First-principles data

Crystal; Space group; Theory; Electronic permittivity, as AMSET was given it
Zn2SnGeP4; I-4; perturbation theory (r2SCAN); 10.5